Simulation summary

formula  symmetry  method  result
Ag4SO4  I-42m, No. 121  r²SCAN  unit-cell volume 277.7 Å³; number of formula units Z 2
K2PuOs3O12  C2  r²SCAN  volume of the conventional unit cell 548.6 Å³; number of atoms in the cell 36; volume per atom 15.24 Å³